TiGa6 (space group I4/mmm, tetragonal), double counting: fixed, bands: r2scan, kelvin: 600; r2SCAN+DMFT at 600 K with a fixed double counting; magnetic ions' share of the states at the poorer edge of the gap by DMFT, taken as 0 if there is no gap or a wide band sets it 0.00 %; electronic heat capacity coefficient by DMFT 7.14 mJ/(mol K²)
Ti2Co3IrIn2 (space group Pn-3m), double counting: fixed, bands: r2scan, kelvin: 600; r2SCAN+DMFT at 600 K with a fixed double counting; magnetic ions' share of the states at the poorer edge of the gap by DMFT, taken as 0 if there is no gap or a wide band sets it 0.00 %; electronic heat capacity coefficient by DMFT 44.8 mJ/(mol K²)
V7W (space group R-3m, rhombohedral); r2SCAN+DMFT at 600 K with a fixed double counting; magnetic ions' share of the states at the poorer edge of the gap by DMFT, taken as 0 if there is no gap or a wide band sets it 0.00 %; electronic heat capacity coefficient by DMFT 35.52 mJ/(mol K²)
Ti2V5Al (space group P4/mmm), double counting: fixed, bands: pbesol, kelvin: 600; PBEsol+DMFT at 600 K with a fixed double counting; magnetic ions' share of the states at the poorer edge of the gap by DMFT, taken as 0 if there is no gap or a wide band sets it 0.00 %; electronic heat capacity coefficient by DMFT 56 mJ/(mol K²)
ZrTi2C3 (space group P-3m1, trigonal); PBEsol+DMFT at 600 K with a fixed double counting; magnetic ions' share of the states at the poorer edge of the gap by DMFT, taken as 0 if there is no gap or a wide band sets it 0.00 %; electronic heat capacity coefficient by DMFT 2.226 mJ/(mol K²)
NiCo2S6 (space group Pbca), double counting: fixed, bands: r2scan, kelvin: 600; r2SCAN+DMFT at 600 K with a fixed double counting; magnetic ions' share of the states at the poorer edge of the gap by DMFT, taken as 0 if there is no gap or a wide band sets it 0.00 %; electronic heat capacity coefficient by DMFT 36 mJ/(mol K²)
VCo3Be2 (space group P-3m1, trigonal); r2SCAN+DMFT at 600 K with a fixed double counting; magnetic ions' share of the states at the poorer edge of the gap by DMFT, taken as 0 if there is no gap or a wide band sets it 0.00 %; electronic heat capacity coefficient by DMFT 3.6 mJ/(mol K²)
MgTi (space group Cmme, orthorhombic); r2SCAN+DMFT at 600 K with a fixed double counting; magnetic ions' share of the states at the poorer edge of the gap by DMFT, taken as 0 if there is no gap or a wide band sets it 0.00 %; electronic heat capacity coefficient by DMFT 2.64 mJ/(mol K²)
G-phase Zr6Co16Ge7; r2SCAN+DMFT at 600 K with a fixed double counting; magnetic ions' share of the states at the poorer edge of the gap by DMFT, taken as 0 if there is no gap or a wide band sets it 0.00 %; electronic heat capacity coefficient by DMFT 88.7 mJ/(mol K²)
Ti2VGa (space group Fm-3m, cubic), double counting: fixed, bands: pbesol, kelvin: 600; PBEsol+DMFT at 600 K with a fixed double counting; magnetic ions' share of the states at the poorer edge of the gap by DMFT, taken as 0 if there is no gap or a wide band sets it 0.00 %; electronic heat capacity coefficient by DMFT 25.2 mJ/(mol K²)
La12Fe6Sb (space group Im-3, cubic), double counting: fixed, bands: pbesol, kelvin: 600; PBEsol+DMFT at 600 K with a fixed double counting; magnetic ions' share of the states at the poorer edge of the gap by DMFT, taken as 0 if there is no gap or a wide band sets it 0.00 %; electronic heat capacity coefficient by DMFT 236 mJ/(mol K²)
Cs2Ni3Te4 (space group Ibam, orthorhombic), double counting: fixed, bands: pbesol, kelvin: 600; PBEsol+DMFT at 600 K with a fixed double counting; magnetic ions' share of the states at the poorer edge of the gap by DMFT, taken as 0 if there is no gap or a wide band sets it 0.00 %; electronic heat capacity coefficient by DMFT 26.1 mJ/(mol K²)
V2Sn (space group I4/mmm); PBEsol+DMFT at 600 K with a fixed double counting; magnetic ions' share of the states at the poorer edge of the gap by DMFT, taken as 0 if there is no gap or a wide band sets it 0.00 %; electronic heat capacity coefficient by DMFT 6.9 mJ/(mol K²)
CoSi2 (space group I4/mcm, tetragonal); PBEsol+DMFT at 600 K with a fixed double counting; magnetic ions' share of the states at the poorer edge of the gap by DMFT, taken as 0 if there is no gap or a wide band sets it 0.00 %; electronic heat capacity coefficient by DMFT 2.94 mJ/(mol K²) [expt.: CoSi2 (Fm-3m): Sommerfeld coefficient = 3.69 mJ/(mol K²) (low-temperature specific heat)]
CoSi (space group C2/m, monoclinic); r2SCAN+DMFT at 600 K with a fixed double counting; magnetic ions' share of the states at the poorer edge of the gap by DMFT, taken as 0 if there is no gap or a wide band sets it 0.00 %; electronic heat capacity coefficient by DMFT 2.4 mJ/(mol K²) [expt.: CoSi (P213): Sommerfeld coefficient = 1.3 mJ/(mol K²)]
CaCu6O8 (space group Fm-3m, cubic); PBEsol+DMFT at 600 K; magnetic ions' share of the states at the poorer edge of the gap by DMFT, taken as 0 if there is no gap or a wide band sets it 0.00 %; electronic heat capacity coefficient by DMFT 54 mJ/(mol K²)
Ti2GeN (space group P63/mmc, hexagonal); PBEsol+DMFT at 600 K with a fixed double counting; magnetic ions' share of the states at the poorer edge of the gap by DMFT, taken as 0 if there is no gap or a wide band sets it 0.00 %; electronic heat capacity coefficient by DMFT 5.76 mJ/(mol K²)
Ti3Mn2FeN (space group F-43m, cubic), double counting: fixed, bands: pbesol, kelvin: 600; PBEsol+DMFT at 600 K with a fixed double counting; magnetic ions' share of the states at the poorer edge of the gap by DMFT, taken as 0 if there is no gap or a wide band sets it 0.00 %; electronic heat capacity coefficient by DMFT 34.3 mJ/(mol K²)
Fe2B3 (space group P21/m, monoclinic), double counting: fixed, bands: pbesol, kelvin: 600; PBEsol+DMFT at 600 K with a fixed double counting; magnetic ions' share of the states at the poorer edge of the gap by DMFT, taken as 0 if there is no gap or a wide band sets it 0.00 %; electronic heat capacity coefficient by DMFT 34.5 mJ/(mol K²)
Ti4Ni4Ge7 (space group I4/mmm); r2SCAN+DMFT at 600 K with a fixed double counting; magnetic ions' share of the states at the poorer edge of the gap by DMFT, taken as 0 if there is no gap or a wide band sets it 0.00 %; electronic heat capacity coefficient by DMFT 23.2 mJ/(mol K²)
C14 MgCo2; r2SCAN+DMFT at 600 K with a fixed double counting; magnetic ions' share of the states at the poorer edge of the gap by DMFT, taken as 0 if there is no gap or a wide band sets it 0.00 %; electronic heat capacity coefficient by DMFT 18.6 mJ/(mol K²)
YCo2B6 (space group Immm, orthorhombic); PBEsol+DMFT at 600 K with a fixed double counting; magnetic ions' share of the states at the poorer edge of the gap by DMFT, taken as 0 if there is no gap or a wide band sets it 0.00 %; electronic heat capacity coefficient by DMFT 7.2 mJ/(mol K²)
TiNbMn2Ge2 (space group P-62m, hexagonal), double counting: fixed, bands: r2scan, kelvin: 600; r2SCAN+DMFT at 600 K with a fixed double counting; magnetic ions' share of the states at the poorer edge of the gap by DMFT, taken as 0 if there is no gap or a wide band sets it 0.00 %; electronic heat capacity coefficient by DMFT 22.8 mJ/(mol K²)
Ni2GaGe3 (space group C2221, orthorhombic); r2SCAN+DMFT at 600 K with a fixed double counting; magnetic ions' share of the states at the poorer edge of the gap by DMFT, taken as 0 if there is no gap or a wide band sets it 0.00 %; electronic heat capacity coefficient by DMFT 3.510 mJ/(mol K²)